First-principles data

compound & symmetry & method & remark & result \\
\hline
Li4CaBi2 & R-3m & PET-MAD-S 1.6 (machine-learned potential) & - & unit cell volume (hexagonal axes) 487.2 Å³; number of formula units Z 3 \\
NbV4Fe5 & P4/mmm & PET-OMat-S (machine-learned potential) & - & unit cell volume 123.5 Å³; number of formula units Z 1 \\
VMn2Ga & Fm-3m & r2SCAN & doubtful & unit cell volume 221.6 Å³; number of atoms in the cell 16; volume per atom 13.85 Å³ \\
matlockite-type bismuth oxide iodide & - & HSE06+D3 & - & unit cell volume 139.1 Å³; number of atoms in the cell 6 \\
GeSi3O8 & C2 & rigid-ion Morse (force field) & - & unit cell volume 347.7 Å³; number of formula units Z 2 \\
Ta6IrPd & I4/mmm & r2SCAN & - & unit cell volume (16 atoms) 273.4 Å³ \\
PbSiN2 & P3m1 & PBE+D3(BJ) & - & unit cell volume 59.98 Å³; number of formula units Z 1 \\
Ti4CuTe8 & F-43m & HSE06 & - & unit cell volume (Z = 4) 1401 Å³ \\
Mo2WPt6Ni3 & Cmmm & MACE-MPA-0 (machine-learned potential) & - & unit cell volume 348.5 Å³; number of atoms in the cell 24; volume per atom 14.52 Å³ \\
Pb3In2O6 & I4/mmm & r2SCAN & - & unit cell volume (22 atoms) 352.6 Å³ \\
MgZnO2 & P3m1 & SevenNet-0 (machine-learned potential) & - & unit cell volume 49.24 Å³; number of formula units Z 1 \\
NaAgBeSiS4 & I-4 & PBE0 & - & unit cell volume 314.4 Å³; number of formula units Z 2; volume per atom 19.65 Å³ \\
NaCdF3 & R3c & r2SCAN & - & unit cell volume (hexagonal axes) 426.0 Å³; number of formula units Z 6 \\
Pd2Fe2Co3 & R3m & SevenNet-0 (machine-learned potential) & - & unit cell volume (hexagonal axes, 21 atoms) 267.2 Å³ \\
LiAgGa2Te4 & I-4 & PBEsol & - & unit cell volume 471.7 Å³; number of formula units Z 2 \\
BaSr2Al2SnO9 & P-3m1 & MACE-MPA-0 (machine-learned potential) & - & unit cell volume (15 atoms) 187.1 Å³; volume per atom 12.47 Å³ \\